Calculated properties

At the r2SCAN level, tetragonal Mn$_{4}$Ni$_{4}$Pt$_{5}$ in I4/m, tetragonal shows a largest spin moment within a sphere of 3.88 μB and a best other order less best altermagnet of -39 meV per magnetic atom.